As4 Ga3 In1 [Pmm2] by SevenNet-0 (machine-learned potential) => cell volume 201.3 Å³, number of formula units Z 1, volume per atom 25.16 Å³
calcium pyrovanadate [C2/m] by r2SCAN+D3(BJ) => cell volume 319.5 Å³, number of atoms in the cell 22
RbAu [Fm-3m] by LC-ωPBE => cell volume (Z = 4) 356.7 Å³
MgZn4SeTe4 [R3m] by OFR2 => cell volume (hexagonal axes) 828.3 Å³, number of atoms in the cell 30, volume per atom 27.61 Å³
Pb2ZrTiO6 [I4/m] by PBE => cell volume (20 atoms) 268.9 Å³, volume per atom 13.45 Å³
Mo5 Ta1 [P4/mmm] by r2SCAN => cell volume 95.88 Å³, number of atoms in the cell 6, volume per atom 15.98 Å³
Hg4 Mg1 S3 Se2 [R3m] by HSE12 => cell volume (hexagonal axes, 30 atoms) 794.6 Å³
silyl bromide [Cmc21] by LDA => cell volume (20 atoms) 294.4 Å³
In1 Pt2 Sb1 Ti2 [I-42d] by LDA => cell volume (24 atoms) 460.4 Å³, volume per atom 19.18 Å³
Ca2 Mg1 N1 Zn1 [P4/mmm] by SevenNet-l3i5 (machine-learned potential) => cell volume 101.5 Å³, number of formula units Z 1
As32 Ca1 Mg7 Si16 Zn8 [I-4] by r2SCANh => cell volume (128 atoms) 2888 Å³
10H-ZnS [P63mc] by r2SCAN+D3(BJ)-ATM => cell volume (Z = 10) 387.1 Å³
C1 In2 O1 Ti4 [P-3m1] by PBEsol => cell volume (Z = 1) 114.8 Å³, volume per atom 14.35 Å³
Nb1 Si4 Zr3 [Pmmm] by PBEsol => cell volume (8 atoms) 136.5 Å³
monazite-type calcium selenate [P21/c] by r2SCAN => cell volume 314.4 Å³, number of atoms in the cell 24
Cd4 Hg1 Te5 [R3m] by r2SCANh => cell volume (hexagonal axes, 30 atoms) 1053 Å³
Be1 H2 Rh2 [I4/mmm] by r2SCAN => cell volume (10 atoms) 82.60 Å³
ScAlN2 [Pna21] by PET-OMat-S (machine-learned potential) => cell volume (16 atoms) 197.7 Å³
La2RhPdAs2O2 [P-4m2] by r2SCAN => cell volume 148.6 Å³, number of formula units Z 1
Al2 C1 Mo6 [I4/mmm] by PBEsol => cell volume 259.1 Å³, number of atoms in the cell 18, volume per atom 14.40 Å³
Cu1 Ga2 O6 Si1 [P-6m2] by r2SCAN+D3(BJ) => cell volume 103.9 Å³, number of atoms in the cell 10, volume per atom 10.39 Å³
Nb1 Ta2 W5 [Amm2] by PET-OMAD-S (machine-learned potential) => cell volume (Z = 4) 522.0 Å³
C2 Hf2 N2 Nb1 Y1 [R-3m] by r2SCAN => cell volume (hexagonal axes, Z = 3) 296.9 Å³, volume per atom 12.37 Å³
Co1 Cu1 [Fd-3m] by PBEsol => cell volume (Z = 16) 350.5 Å³